At the HSE06 hybrid DFT level, argyrodite (Ag$_{8}$GeS$_{6}$) shows a cell volume V of 1238 Å³ and a number of atoms in the cell of 60.

At the PBEsol+D3(BJ) level, rock-salt AlAs (Fm-3m) shows a cell volume V of 140.1 Å³ and a number of atoms in the cell of 8.

According to vdW-DF-cx, orthorhombic HgCl$_{2}$ (Pnma, orthorhombic) has a cell volume V of 324.1 Å³, a number of atoms in the cell of 12 and a volume per atom of 27.01 Å³.

At the r2SCAN meta-GGA level, ZnSO4 (Pnma) shows a cell volume V (24 atoms) of 274.1 Å³.

At the DFT (PBEsol) level, trigonal Pb$_{2}$SrTe$_{3}$ (P-3m1, trigonal) shows a cell volume V (Z = 1) of 207.2 Å³.

At the DFT (PBE) level, rhombohedral BiSr$_{3}$NaO$_{6}$ (R-3c, rhombohedral) shows a cell volume V (hexagonal axes) of 1043 Å³, a number of atoms in the cell of 66 and a volume per atom of 15.81 Å³.

According to r2SCAN meta-GGA, hexagonal MoNbLi$_{2}$O$_{4}$ (P-6m2, hexagonal) has a cell volume V (Z = 1) of 74.56 Å³.

According to r²SCAN+D3(BJ), tetragonal As (P4$_{2}$/mnm, tetragonal) has a cell volume V (4 atoms) of 90.12 Å³.